## OsPt3Sb3As3Te2 [R3]
r²SCAN+rVV10 results
volume of the conventional unit cell (hexagonal axes, 36 atoms): 753.5 Å³

## Ba3V4O13 [C2/c]
PBE+D3 results
volume of the conventional unit cell (Z = 4): 1352 Å³